When orthorhombic ordered CaMgSe₀.₅S₁.₅ in Amm2 is calculated with r²SCAN (remark: doubtful: the cell and its end members may not have kept one structure), the CaMgS₂–CaMgSe₂ mixing energy (Cmcm endmembers as reference) is 9.039 meV atom⁻¹.
We ran r2SCAN+rVV10 on monoclinic K₃H₂Br₃ in C2/m and found that its E_above_hull is 40 meV atom⁻¹, its atomisation energy per atom is 2.93 eV atom⁻¹ and its calculated density is 2.41 g cm⁻³.
We ran r²SCAN on SrCaIr2 in Amm2 and found that its PDOS(EF) of strontium 4d orbitals per eV per atom of Sr is 0.24, its PDOS(EF) of calcium 3d orbitals per eV per atom of Ca is 0.16 and its PDOS(EF) of iridium 5d orbitals per eV per atom of Ir is 0.46.
We ran HSE06 on triclinic FeCo₃La₄O₁₂ in P-1 and found that its largest sphere-integrated Fe moment magnitude is 3.96 Bohr magnetons, its largest sphere-integrated Co moment magnitude is 3.04 Bohr magnetons and its largest sphere-integrated O moment magnitude is 0.14 Bohr magnetons.
We ran r2SCAN+rVV10 with HSE06 band edges on a F-for-Te substitution in rhombohedral Sb₂Te₃ (3a site at x = 0, y = 0, z = 0, growth conditions giving the lowest defect formation energy) and found that its E_form at the VBM (q = +1) is 0.95 eV.
We ran PBEsol+DMFT on rhombohedral Cu₂NiSr in R-3m and found that its largest long-lived d-shell local moment in the paramagnetic state is 0.110 Bohr magnetons, its largest unscreened (instantaneous) d-shell local moment is 0.939 Bohr magnetons and its QP mass enhancement is 1.282.
When trigonal Sn₅S₇ in P-3m1 (biaxially strained by -0.8% in the (0001) plane) is calculated with rev-vdW-DF2, the theoretical Eg is 0.00 eV.
When scheelite-type YAsO₄ is calculated with mBJ, the orientationally averaged effective hole mass (harmonic average) is 2.328 mₑ.
When hexagonal BiAu₂Sr₂P in P-6m2 is calculated with r2SCAN+rVV10, the average Bader charge of Sr is 1.46 e, the average Bader charge of Au is -0.77 e, the average Bader charge of Bi is -0.46 e and the average Bader charge of P is -0.93 e.
We ran r2SCAN with spin–orbit coupling on electrons in CuGeSiP3 in Cm (remark: The undoped crystal's own electrons and holes change the coefficient by 10 μV/K or more up to 10²⁰ per cm³ at 300 K, up to 10²⁰ at 600 K and up to 10²⁰ at 900 K, and the second set's often at heavier doping and lower temperature too. Those values hang on the overlap, and on giving electrons and holes the same relaxation time. r2SCAN can close a real gap. HSE06 gives these bands a gap of 0.37 eV) and found that its Seebeck coefficient (1e+18 cm⁻³ doping, 300 K) is -15 μV/K, its Seebeck coefficient (1e+19 cm⁻³ doping, 300 K) is -26 μV/K, its Seebeck coefficient (1e+20 cm⁻³ doping, 300 K) is -87 μV/K and its Seebeck coefficient (1e+21 cm⁻³ doping, 300 K) is -41 μV/K.
We ran HSE06 with spin–orbit coupling on NbO2 in C2/m and found that its Seebeck coefficient along the most conductive principal axis at 300 K without doping is 62 μV/K, its Seebeck coefficient along the most conductive principal axis at 600 K without doping is -246 μV/K, its Seebeck coefficient along the most conductive principal axis at 900 K without doping is -204 μV/K, its zero-doping Seebeck coefficient at 300 K in the second most conductive principal direction is -400 μV/K, its zero-doping Seebeck coefficient at 600 K in the second most conductive principal direction is -28 μV/K and its zero-doping Seebeck coefficient at 900 K in the second most conductive principal direction is -53 μV/K.
We ran r²SCAN on Ba2Zn2Sn3 in Cmcm and found that its Ba 5p electron count per atom (filled states) is 6.0, its EF-referenced center of mass of the occupied Ba 5p partial DOS is -13.85 eV, its Zn 3d electron count per atom (filled states) is 10, its EF-referenced center of mass of the occupied Zn 3d partial DOS is -7.64 eV, its Sn 5s electron count per atom (filled states) is 1.6 and its EF-referenced center of mass of the occupied Sn 5s partial DOS is -7.36 eV.
When tetragonal FeMn₂Ge₅ in P-4n2 (T/K = 300) is calculated with r²SCAN, the frequency at which the normalised accumulated lattice thermal conductivity reaches 50% is 45 1/cm and the frequency at which the normalised accumulated lattice thermal conductivity reaches 90% is 187 1/cm.
We ran r²SCAN on tetragonal Ni₄CaSbP₂ in P4/mmm and found that its Ni–P nearest-neighbor distance is 2.23 Å, its Ni–Sb nearest-neighbor distance is 2.54 Å and its Ca–Ni nearest-neighbor distance is 2.98 Å.
When Mo0.25W0.75Se2 on WSe2 is calculated with HSE06 with r2SCAN's spin-orbit shift, the theoretical energy gap of WSe₂ is 1.72 eV and the theoretical energy gap of Mo₀.₂₅W₀.₇₅Se₂ is 1.74 eV.
We ran optB88-vdW on orthorhombic ordered W₀.₅Mo₀.₅Pt in Pmmm and found that its lowest zone-center optical phonon frequency (negative if imaginary) is 90.08 1/cm.